BaHgGeS4 (Ama2) was studied in r2SCAN+rVV10, where its magnetic moment per atom equals 0.00 μ_B/atom.
Within r2SCAN meta-GGA, Zr6FeS2 (Pnnm) is found to have a zirconium 4d occupation number per atom of 3.1, an E<sub>F</sub>-referenced center of mass of the occupied Zr 4d partial DOS of -1.81 eV, an iron 3d occupation number per atom of 6.7, an E<sub>F</sub>-referenced center of mass of the occupied Fe 3d partial DOS of -2.26 eV, a sulfur 3p occupation number per atom of 4.5 and an E<sub>F</sub>-referenced center of mass of the occupied S 3p partial DOS of -5.70 eV.
Within PET-MAD-S 1.6 (machine-learned potential), La<sub>2</sub>Pd<sub>4</sub>Al<sub>3</sub>Si (P-4m2) (biaxial ε<sub>∥</sub> = +1.6%, (100) plane) is found to have an atomic volume of 19.6 Å3/atom.
Experimentally, Sc2Se3 (Fddd) has a band gap of 2.13 eV. scandium(III) selenide (Sc<sub>2</sub>Se<sub>3</sub>) (P-1) was studied in r2SCAN meta-GGA, where its theoretical minimum direct band gap equals 1.69 eV.
Within r2SCAN meta-GGA, NaLi2InCl6 (R3) is found to have an atomic volume of 22.1 Å3/atom.
Sb<sub>4</sub>Te<sub>3</sub>SeBr<sub>4</sub> (P3m1) was studied in MACE-MPA-0+D3(BJ) (machine-learned potential), where its atomic volume equals 33.1 Å3/atom.
Within DFT (PBEsol), α′-CoFe (ε_[001] = +1.6%, uniaxial) is found to have an atomic orbital magnetic moment (most magnetic element) of 0.055 Bohr magnetons, a strain energy E<sub>s</sub> of 1.319 meV per atom and a uniaxial stress (+ tensile, − compressive) of 2.605 GPa.
Within r2SCAN meta-GGA, Au<sub>7</sub>P<sub>10</sub>I (P-31m) is found to have a frequency of the strongest IR mode of 501 cm^-1, a maximum IR mode intensity of 109 km/mol, an IR intensity summed over all modes of 353 km/mol and a max. polar LO freq. of 502 cm^-1.
Within r2SCAN+rVV10, ZrGeSe3S (Cmc21) is found to have a stiffness coefficient c<sub>44</sub> of 14.2 GPa, a stiffness coefficient c<sub>55</sub> of 27.2 GPa and a stiffness coefficient c<sub>66</sub> of 17.2 GPa.
sodium yttrium pyrophosphate (P21, #4) was studied in r2SCAN meta-GGA, where its frequency of the strongest Raman-active phonon equals 765 cm^-1, its % of total integrated Raman intensity in the dominant peak equals 14, its scattering efficiency per unit path length and solid angle of the strongest Raman peak equals 22 ×10⁻⁹ per cm per sr, its Raman efficiency summed over all modes equals 150 ×10⁻⁹ per cm per sr and its average electronic dielectric constant equals 2.51.
Within r2SCAN with spin–orbit coupling, Zn<sub>2</sub>SnSiAs<sub>4</sub> (I-4) (remark: The undoped crystal's own electrons and holes change the coefficient by 10 μV/K or more up to 10¹⁸ per cm³ at 900 K, and the second set's often at heavier doping and lower temperature too. Those values hang on the gap, and on giving electrons and holes the same relaxation time. r2SCAN usually makes a gap too narrow. HSE06 gives these bands a gap of 1.31 eV) is found to have a S (undoped, 600 K) of -503 μV K⁻¹ and a S (undoped, 900 K) of -295 μV K⁻¹.
La<sub>2</sub>RhIn<sub>6</sub>Sn<sub>2</sub> (P4/mmm) was studied in r2SCAN meta-GGA, where its volume-normalized absorption cross section of a small nanosphere in water (400–700 nm) equals 16 μm²/μm³ and its volume-normalized absorption cross section of a small nanosphere in water (700–1350 nm) equals 4.0 μm²/μm³.
Within optPBE-vdW, neutral cobalt on the germanium site in TiMnCoGe (F-43m) (32-atom simulation cell, with respect to the elemental phases) (remark: doubtful: it includes the strain energy of another functional's geometry) is found to have an energy of formation of 1.47 eV.
AsTeSe<sub>2</sub> (P1) was studied in r2SCAN meta-GGA, where its bulk modulus B<sub>0</sub> equals 5 GPa.
Within r2SCAN with HSE06 band edges, a chlorine dopant on an oxygen site in barium orthogermanate (Ba<sub>2</sub>GeO<sub>4</sub>) (P2<sub>1</sub>/c) (on the 4e position, fractional coordinates 0.3, 0.51, 0.07) is found to have a photoluminescence linewidth at 300 K for recombination of a valence-band hole with the defect in charge state -1 of 0.69 eV.
AlBN2 (P-4m2) (+0.75% biaxial strain in the (110) plane) was studied in HSE06 hybrid DFT, where its theoretical minimum direct energy gap equals 4.444 eV.
AgGaO(SO<sub>4</sub>) (C2/c) was studied in r2SCAN meta-GGA, where its hull distance equals 73 meV per atom, its E<sub>coh</sub> equals 4.22 eV per atom and its crystal density equals 5.16 g/cm3.
Within r2SCAN+U, Zn<sub>2</sub>MnSbO<sub>6</sub> (P2<sub>1</sub>/m) (remark: Some of its fitted couplings may be false, so none of these values can be relied on) is found to have a critical temperature for antiferromagnetic order of 28 K, a mean-field critical temperature of 45 K, a Curie–Weiss temperature of 25 K, a spin-wave bandwidth of 10 meV, a fastest spin-wave speed of 1.4 km s⁻¹ and a minimum spin-wave velocity of 0.67 km s⁻¹.
C<sub>18</sub>H<sub>12</sub>CuN<sub>6</sub>S<sub>4</sub> (P-1) was studied in r2SCAN+rVV10, where its stiffness coefficient c<sub>11</sub> equals 23.3 GPa, its stiffness coefficient c<sub>12</sub> equals 13.5 GPa, its stiffness coefficient c<sub>13</sub> equals 12.5 GPa, its stiffness coefficient c<sub>22</sub> equals 21.8 GPa, its stiffness coefficient c<sub>23</sub> equals 12.5 GPa and its stiffness coefficient c<sub>33</sub> equals 19.9 GPa.
The (112) surface of Hf<sub>2</sub>RhIrBi<sub>2</sub> (P-4m2) was studied in r2SCAN+rVV10, where its work function equals 4.07 eV.
Ca<sub>4</sub>Mg[B<sub>4</sub>O<sub>6</sub>(OH)<sub>6</sub>](CO<sub>3</sub>)<sub>2</sub> (C2/m) was studied in HSE06 hybrid DFT, where its electronic contribution to the dielectric constant equals 2.66, its refractive index equals 1.63, its Δn equals 0.065, its below-bandgap Fresnel reflectance equals 0.057 and its electronic polarizability α<sub>e</sub> equals 27.3 Å³ per formula unit.
Within r2SCAN meta-GGA, Hf<sub>3</sub>O<sub>3</sub>N<sub>2</sub> (Cm) (temperature: 600 K) is found to have a median MFP of heat-carrying phonons of 50 nm, a median v<sub>g</sub> (heat carriers) of 2.8 km s⁻¹ and a median τ of heat-carrying phonons of 15 ps.
Within r2SCAN meta-GGA, ReTeS (F-43m) is found to have a vibrational Helmholtz free energy at 50 K of 39 meV per atom, a vibrational Helmholtz free energy at 100 K of 36 meV per atom, a vibrational Helmholtz free energy at 200 K of 20 meV per atom, a vibrational Helmholtz free energy at 298 K of -6 meV per atom, a vibrational Helmholtz free energy at 600 K of -126 meV per atom and a vibrational Helmholtz free energy at 1000 K of -345 meV per atom.
Within r2SCAN+U shifted to the HSE06 gap, In<sub>2</sub>CrVO<sub>6</sub> (R3) is found to have a theoretical optical absorption onset relative to E<sub>g</sub> of 0.30 eV, a photon energy hν at the 10 per micron onset of direct absorption of 3.88 eV, a linear absorption coefficient (direct transitions, 589 nm) of 0.00 per μm and a η<sub>max</sub> of an ideal 0.5 μm thick solar cell (direct transitions only) of 4.8 %.